DFT results

[r²SCAN] RuCuSn4 in I4/mcm: mean net atomic charge of Ru from Bader analysis = -0.80 e, mean net atomic charge of Cu from Bader analysis = -0.03 e, mean net atomic charge of Sn from Bader analysis = 0.21 e